First-principles data

Within r2SCAN+rVV10, NdY$_2$O$_3$Br$_3$ (P-3m1) is found to have a cell volume (Z = 2) of 387.5 Å³.
BiTe$_2$I$_4$ (P-1) was studied in HSE06+D3, where its volume of the unit cell (Z = 2) equals 623.9 Å³ and its volume per atom equals 44.56 Å³.
Within DFT (PBEsol), ScHfRuIn (P4mm) is found to have a unit cell volume of 75.04 Å³ and a number of formula units Z of 1.
Within r2SCAN+D3(BJ), MgAsSe$_3$ (R-3) is found to have a volume of the unit cell (hexagonal axes) of 738.6 Å³, a number of atoms in the cell of 30 and a volume per atom of 24.62 Å³.